RuAl2 in Fddd by MACE-MPA-0 (machine-learned potential) → cell volume 331.9 Å³, number of formula units Z 8, volume per atom 13.83 Å³